Crystal & Space group & System & Functional & Remark & Result \\
\hline
AlCoSc & P-62m & - & r2SCAN meta-GGA & - & 3d orbital population per Sc atom (occupied states) 1.9; mean energy of the filled scandium 3d states measured from the Fermi level -1.90 eV; 3d orbital population per Co atom (occupied states) 8.0; mean energy of the filled cobalt 3d states measured from the Fermi level -1.66 eV; 3p orbital population per Al atom (occupied states) 2.4; mean energy of the filled aluminum 3p states measured from the Fermi level -2.91 eV \\
In$_{2}$Cs$_{3}$Br$_{7}$ & I4/mmm & - & r²SCAN+rVV10 & - & L* value 28; a* value -2; CIELAB yellow-blue coordinate b* -13; CIELAB chroma C* 13 \\
amorphous Ni40W30B20P10 & - & - & r2SCAN meta-GGA & a learned potential made the glass & harmonic specific heat at 100 K 0.141 J g⁻¹ K⁻¹; harmonic specific heat at 150 K 0.189 J g⁻¹ K⁻¹; harmonic specific heat at 200 K 0.220 J g⁻¹ K⁻¹; harmonic specific heat at 250 K 0.240 J g⁻¹ K⁻¹; harmonic specific heat at room temperature 0.254 J g⁻¹ K⁻¹; harmonic specific heat at 400 K 0.270 J g⁻¹ K⁻¹ \\
C$_{18}$H$_{8}$B$_{2}$N$_{4}$O$_{4}$ & P-1 & - & r²SCAN+rVV10 & - & zz component of the B electric-field-gradient tensor in its principal axis system 2.85 ×10²¹ V/m²; EFG asymmetry (B) 0.85; B NQCC (absolute value) 2.79 MHz; frequency of the uppermost B NQR line 1.56 MHz \\
InFe$_{2}$Ba$_{3}$O$_{9}$ & P-3m1 & - & r²SCAN+U & - & Bader partial charge averaged over Ba sites 1.59 e; Bader partial charge averaged over Fe sites 1.95 e; Bader partial charge averaged over In sites 1.97 e; Bader partial charge averaged over O sites -1.18 e \\
SnSiSe$_{3}$ & P2$_{1}$/c & silicon self-interstitial & HSE06 hybrid DFT & further charges may be stable & (2+/0) CTL above the VBM 0.97 eV; (2+/0) CTL below the CBM 1.24 eV \\
C16H12N2O4PbS & P-1 & - & r²SCAN+rVV10 & - & 6p orbital population per Pb atom (occupied states) 1.0; VBM-referenced center of mass of the occupied Pb 6p partial DOS -3.39 eV; 2p orbital population per C atom (occupied states) 2.6; VBM-referenced center of mass of the occupied C 2p partial DOS -5.53 eV; 2p orbital population per O atom (occupied states) 4.7; VBM-referenced center of mass of the occupied O 2p partial DOS -3.39 eV \\
TiTaPdCu & P4mm & - & r2SCAN meta-GGA & - & computed E$_{g}$ 0.00 eV \\
Sr6RhRu2O12 & C2/m & - & r2SCAN meta-GGA & - & Bader partial charge averaged over Sr sites 1.60 e; Bader partial charge averaged over Rh sites 1.46 e; Bader partial charge averaged over Ru sites 1.93 e; Bader partial charge averaged over O sites -1.24 e \\
1T-niobium diselenide & - & - & G0W0@r²SCAN & - & τ$_{e}$ at 2 eV (G₀W₀) 2.3 fs; inelastic mean free path (IMFP) of 2 eV electrons from G₀W₀ 0.7 nm; inelastic mean free path (IMFP) of 5 eV electrons from G₀W₀ 0.7 nm; inelastic lifetime τ of 2 eV holes in the G0W0 approximation 6.5 fs; hole IMFP at 2 eV (G0W0) 3.9 nm \\
C14H14BrNO2 & Cc & - & r²SCAN+rVV10 & - & ΔE$_{f}$ -0.15 eV/atom \\
triclinic C₁₂H₁₆I₃KMnO₁₅ & P1 & - & r²SCAN+U+rVV10 & - & single-crystal elastic constant C45 -0.3 GPa; single-crystal elastic constant C46 1.3 GPa; single-crystal elastic constant C56 -2.1 GPa \\